DFT results

crystal	symmetry	theory	cell volume (hexagonal axes) [Å³]	number of formula units Z	volume per atom [Å³]
C3Ge4Si6Ta	R3m	GGA-PBEsol	685.5	3	16.32